Within OFR2, Zn4Mg2Se2S3Te (space group #8) (remark: doubtful: it includes the strain energy of another functional's geometry) is found to have a mixing energy relative to Mg2Zn4Se5Te and Mg2Zn4S5Te in the Cm structure of -1.470 meV atom⁻¹.